Computed values

zinc-blende beryllium oxide
functional: r2SCAN meta-GGA
formation energy: -3.0 eV/atom
observed: BeO (P63mc): formation enthalpy -143.1 kcal/mol (298 K)

O₄SbSc [Cmmm], temperature: 300
functional: Boltzmann equation in PET-MAD, on a structure that the potential relaxed and DFT didn't
average lattice thermal conductivity at room temperature from the Boltzmann transport equation with a machine-learned potential: 32.40 W/(m K)
largest eigenvalue of the κ_l tensor at room temperature (MLIP + BTE): 49.17 W/(m K)
smallest principal value of the MLIP-based BTE lattice thermal conductivity tensor at room temperature: 18.37 W/(m K)
κ_ph anisotropy ratio (max/min, 300 K, MLFF + BTE): 2.68
mean lattice contribution to the thermal conductivity at room temperature with all elements monoisotopic (Boltzmann equation, machine-learnt potential): 32.59 W/(m K)
mean relative phonon linewidth at room temperature (BTE, machine-learning potential): 1.0 %